DFT results

crystal	symmetry	method	yttrium electric field gradient (V_zz) [×10²¹ V/m²]	quadrupole asymmetry parameter for yttrium	titanium electric field gradient (V_zz) [×10²¹ V/m²]	quadrupole asymmetry parameter for titanium	modulus of the titanium nuclear quadrupole coupling e²Qq/h [MHz]	max. NQR freq. (Ti) [MHz]
yttrium titanium rhodium germanide Y2TiRh4Ge3	P-4m2	r2SCAN meta-GGA	2.82	0.40	1.52	0.00	9.10	1.95